DFT results

We ran r2SCAN+rVV10 on Rb2Cs5OCl in Cmc21 and found that its electric field gradient (EFG) V_zz at oxygen nuclei is 2.10 ×10²¹ V/m², its η of the EFG at O is 0.74, its magnitude of e²qQ/h at the O site is 1.30 MHz, its highest NQR transition frequency for O is 0.359 MHz, its electric field gradient (EFG) V_zz at chlorine nuclei is -0.43 ×10²¹ V/m² and its η of the EFG at Cl is 0.33.

When intermetallic YMg14Fe in Amm2 is calculated with r2SCAN, the electric field gradient (EFG) V_zz at yttrium nuclei is 4.08 ×10²¹ V/m² and the η of the EFG at Y is 0.94.

We ran r2SCAN+U on KNpO11N3 in C2/c and found that its electric field gradient (EFG) V_zz at potassium nuclei is -1.61 ×10²¹ V/m², its η of the EFG at K is 0.37, its magnitude of e²qQ/h at the K site is 2.34 MHz and its highest NQR transition frequency for K is 1.20 MHz.

When RbLiGe2Cl6 in C2/c is calculated with r2SCAN+rVV10, the electric field gradient (EFG) V_zz at rubidium nuclei is -2.85 ×10²¹ V/m², the η of the EFG at Rb is 0.52, the magnitude of e²qQ/h at the Rb site is 9.21 MHz, the highest NQR transition frequency for Rb is 4.81 MHz, the electric field gradient (EFG) V_zz at lithium nuclei is -0.047 ×10²¹ V/m² and the η of the EFG at Li is 0.80.

We ran r2SCAN on MgNiPtGa in I-4m2 and found that its electric field gradient (EFG) V_zz at magnesium nuclei is -0.69 ×10²¹ V/m², its η of the EFG at Mg is 0.00, its magnitude of e²qQ/h at the Mg site is 3.34 MHz, its highest NQR transition frequency for Mg is 1.00 MHz, its electric field gradient (EFG) V_zz at nickel nuclei is 0.40 ×10²¹ V/m² and its η of the EFG at Ni is 0.00.

When Hf3Ru4Ga in Pmmm is calculated with r2SCAN, the electric field gradient (EFG) V_zz at gallium nuclei is 2.93 ×10²¹ V/m², the η of the EFG at Ga is 0.22, the magnitude of e²qQ/h at the Ga site is 12.1 MHz and the highest NQR transition frequency for Ga is 6.10 MHz.

When Ni15Al4Ge (nickel aluminum germanide) in P4/mmm is calculated with r2SCAN, the electric field gradient (EFG) V_zz at germanium nuclei is 0.81 ×10²¹ V/m², the η of the EFG at Ge is 0.00, the magnitude of e²qQ/h at the Ge site is 3.84 MHz and the highest NQR transition frequency for Ge is 0.640 MHz.

We ran r2SCAN on Tutton salt Rb2Zn(SeO4)2·6H2O and found that its electric field gradient (EFG) V_zz at rubidium nuclei is 1.87 ×10²¹ V/m², its η of the EFG at Rb is 0.73, its magnitude of e²qQ/h at the Rb site is 6.04 MHz, its highest NQR transition frequency for Rb is 3.28 MHz, its electric field gradient (EFG) V_zz at zinc nuclei is -3.51 ×10²¹ V/m² and its η of the EFG at Zn is 0.25.

When intermetallic Sr5Mg4Ag in P4/mmm is calculated with r2SCAN, the electric field gradient (EFG) V_zz at silver nuclei is -1.94 ×10²¹ V/m² and the η of the EFG at Ag is 0.00.

We ran r2SCAN+rVV10 on Fr2TlAuCl6 (francium thallium gold chloride) in Fm-3m and found that its electric field gradient (EFG) V_zz at francium nuclei is 0.00 ×10²¹ V/m², its electric field gradient (EFG) V_zz at thallium nuclei is 0.00 ×10²¹ V/m², its electric field gradient (EFG) V_zz at gold nuclei is 0.00 ×10²¹ V/m², its electric field gradient (EFG) V_zz at chlorine nuclei is 19.3 ×10²¹ V/m², its η of the EFG at Cl is 0.00 and its magnitude of e²qQ/h at the Cl site is 38.0 MHz.

We ran r2SCAN on Ba3RhN3 (barium rhodium nitride) in P63/m and found that its electric field gradient (EFG) V_zz at nitrogen nuclei is -2.66 ×10²¹ V/m², its η of the EFG at N is 0.50, its magnitude of e²qQ/h at the N site is 1.31 MHz and its highest NQR transition frequency for N is 1.15 MHz.

We ran r2SCAN on intermetallic Cu5Au4Zn in C2/m and found that its electric field gradient (EFG) V_zz at zinc nuclei is 1.77 ×10²¹ V/m², its η of the EFG at Zn is 0.74, its magnitude of e²qQ/h at the Zn site is 5.21 MHz and its highest NQR transition frequency for Zn is 1.44 MHz.

When Ba2AgOsO6 (barium silver osmium oxide) in I4/m is calculated with r2SCAN, the electric field gradient (EFG) V_zz at silver nuclei is -2.41 ×10²¹ V/m², the electric field gradient (EFG) V_zz at barium nuclei is -8.82 ×10²¹ V/m², the η of the EFG at Ba is 0.40, the magnitude of e²qQ/h at the Ba site is 50.3 MHz and the highest NQR transition frequency for Ba is 25.8 MHz.

When MnNi2RhN in P4/mmm is calculated with r2SCAN, the electric field gradient (EFG) V_zz at manganese nuclei is -6.27 ×10²¹ V/m², the η of the EFG at Mn is 0.00, the magnitude of e²qQ/h at the Mn site is 50.0 MHz, the highest NQR transition frequency for Mn is 15.0 MHz, the electric field gradient (EFG) V_zz at nickel nuclei is 2.37 ×10²¹ V/m² and the η of the EFG at Ni is 0.63.

We ran r2SCAN on LiOsO4 (lithium osmium oxide) in P2/c and found that its electric field gradient (EFG) V_zz at lithium nuclei is 0.02 ×10²¹ V/m².

When SrAg2Si2 (strontium silver silicide) in P4/nmm is calculated with r2SCAN, the electric field gradient (EFG) V_zz at strontium nuclei is 2.20 ×10²¹ V/m², the η of the EFG at Sr is 0.00, the magnitude of e²qQ/h at the Sr site is 16.2 MHz and the highest NQR transition frequency for Sr is 2.70 MHz.